* Ni$_3$Zr$_2$ in #64: PET-OMat-S (machine-learned potential) volume of the unit cell 307.5 Å³, number of atoms in the cell 20, volume per atom 15.37 Å³
* CoPtSc$_2$ in #123: r²SCAN volume of the unit cell 66.68 Å³, number of formula units Z 1
* As$_2$PbSr in #122: r²SCAN+rVV10 volume of the unit cell (Z = 4) 501.3 Å³
* AlAs$_3$Ga$_2$ in #119: GFN1-xTB (tight binding) volume of the unit cell 278.6 Å³, number of formula units Z 2, volume per atom 23.22 Å³